Calculated properties

Crystal & Space group & Method & Cell volume V (20 atoms) [Å³] & Volume per atom [Å³] \\
\hline
Mg$_2$SiGe$_2$ & Cm & r²SCAN & 421.1 & 21.06 \\